With PBEsol+DMFT, we obtain for the (10-10) surface of Sc4RuZnGa2 (space group R-3m) (5.3 Å film) a coefficient of the T-linear term in the electronic heat capacity of 14.040 mJ/(mol K²). Calculations on the (110) surface of CoPtZn2 (space group Fm-3m) (6.2 Å film) with PBEsol+DMFT yield a coefficient of the T-linear term in the electronic heat capacity of 77.52 mJ/(mol K²). With PBEsol+DMFT, we obtain for Ta6FeAlGa (space group P-6) (-0.5% uniaxial strain along [0001]) a coefficient of the T-linear term in the electronic heat capacity of 12.906 mJ/(mol K²). With PBEsol+DMFT, we obtain for tetragonal YZr$_2$Ni$_2$ (space group I4/mmm) a coefficient of the T-linear term in the electronic heat capacity of 10.100 mJ/(mol K²). Calculations on orthorhombic VNiSb (space group Pnma) (same cell size and shape as VNiAs) with PBEsol+DMFT yield a coefficient of the T-linear term in the electronic heat capacity of 6.360 mJ/(mol K²). Calculations on hexagonal Ni$_3$GaSi$_2$ (space group P6/mmm) with PBEsol+DMFT yield a coefficient of the T-linear term in the electronic heat capacity of 4.290 mJ/(mol K²). Calculations on trigonal Ta$_3$CrAl$_2$C$_2$ (space group P3m1) (ε$_{biax}$ = +1% in the (0001) plane) with PBEsol+DMFT yield a coefficient of the T-linear term in the electronic heat capacity of 8.712 mJ/(mol K²). With PBEsol+DMFT, we obtain for trigonal HfAlNbN3 (space group P3m1) a coefficient of the T-linear term in the electronic heat capacity of 2.484 mJ/(mol K²). With PBEsol+DMFT, we obtain for orthorhombic PtCo$_2$PdNi$_4$ (space group Pmmm) (-0.5% axial strain in the [100] direction) a coefficient of the T-linear term in the electronic heat capacity of 191.44 mJ/(mol K²). Calculations on orthorhombic Mn$_3$B$_4$ (space group Immm) (at 4 gigapascals) with PBEsol+DMFT yield a coefficient of the T-linear term in the electronic heat capacity of 97.79 mJ/(mol K²). With PBEsol+DMFT, we obtain for tetragonal Ru$_5$Pt$_4$ (space group I4/mmm) a coefficient of the T-linear term in the electronic heat capacity of 21.699 mJ/(mol K²). With PBEsol+DMFT, we obtain for Ti2WHf3 (space group P4/mmm) a coefficient of the T-linear term in the electronic heat capacity of 32.088 mJ/(mol K²). Calculations on PdS (space group P42/mmc) with PBEsol+DMFT yield a coefficient of the T-linear term in the electronic heat capacity of 0.254 mJ/(mol K²). With PBEsol+DMFT, we obtain for tetragonal RhAl$_4$ (space group I4/m) a coefficient of the T-linear term in the electronic heat capacity of 4.485 mJ/(mol K²). Calculations on TiTa2W3 (space group Cmm2) with PBEsol+DMFT yield a coefficient of the T-linear term in the electronic heat capacity of 15.978 mJ/(mol K²). With PBEsol+DMFT, we obtain for the (0001) surface of Rh (space group R-3m) (4.4 Å film) a coefficient of the T-linear term in the electronic heat capacity of 5.809 mJ/(mol K²).